First-principles data

compound & space group & method & result \\
\hline
AlF$_6$HgTl & Imma, #74 & r²SCAN + spin-orbit coupling & valence-band spin splitting 0.00 meV; valence-band spin-splitting constant 0.00 eV Å; SOC-induced conduction-band spin splitting 0.00 meV; coefficient α of the linear-in-k spin splitting in the conduction band 0.00 eV Å \\
Cu$_2$InSn & Amm2, #38 & r2SCAN & closest Cu–Cu contact distance 2.51 Å; nearest-neighbour Cu–In distance 2.69 Å; nearest-neighbour Cu–Sn distance 2.70 Å \\